According to DFT (PBEsol), rhombohedral AlGa3Sb2As2 [R3m] has a conventional cell volume (hexagonal axes, 24 atoms) of 616.8 Å³.
According to DFT (PBE), trigonal HfTaNbC3 [P3m1] has a conventional cell volume of 70.14 Å³, a number of formula units Z of 1 and a volume per atom of 11.69 Å³.
At the DFT (PBEsol) level, orthorhombic Ta3WVC5 [Imm2] shows a unit-cell volume (Z = 2) of 208.9 Å³ and a volume per atom of 10.45 Å³.
At the DFT (LDA) level, w-boron nitride [P63mc] shows a cell volume of 23.17 Å³ and a number of atoms in the cell of 4.
At the DFT (r2SCAN) level, IrRuGe [P-62m] shows a volume of the unit cell of 131.1 Å³ and a number of atoms in the cell of 9.
At the DFT (r2SCAN) level, scheelite-type AgTcO4 [I41/a] shows a volume of the conventional unit cell of 324.6 Å³, a number of atoms in the cell of 24 and a volume per atom of 13.53 Å³.
At the PET-OMat-S (machine-learned potential) level, trigonal CaSn2 [P-3m1] shows a cell volume (Z = 1) of 92.63 Å³.
According to MACE-MPA-0+D3(BJ) (machine-learned potential), trigonal Al4PAs2Sb [P3m1] has a unit cell volume of 187.2 Å³ and a number of atoms in the cell of 8.
According to r²SCAN+SOC, rhombohedral Al5P3NSb [R3m] has a unit cell volume (hexagonal axes, Z = 3) of 597.6 Å³.
According to r²SCAN+rVV10, cubic K3BeF5 [Fm-3m] has a volume of the unit cell of 1209 Å³ and a number of formula units Z of 8.
At the DFT (r2SCAN) level, orthorhombic Ga2AlN2Sb [Imm2] shows a unit cell volume (12 atoms) of 214.7 Å³ and a volume per atom of 17.89 Å³.
At the DFT (r2SCAN) level, orthorhombic AgGa3As2Se2 [Fmm2] shows a volume of the conventional unit cell (32 atoms) of 765.4 Å³.
At the r²SCAN+U level, tetragonal MnFeO2 [I-42d] shows a conventional cell volume (16 atoms) of 204.5 Å³.
According to DFT (r2SCAN), Li4IrH3 [R-3m] has a unit cell volume (hexagonal axes) of 214.6 Å³, a number of formula units Z of 3 and a volume per atom of 8.940 Å³.
At the HSEsol level, monoclinic Mg8Sn8BiSb15 [C2] shows a unit-cell volume (Z = 2) of 2170 Å³.
According to r²SCAN+rVV10, La4BiSbAs2 [P2/m] has a volume of the conventional unit cell (Z = 1) of 258.9 Å³.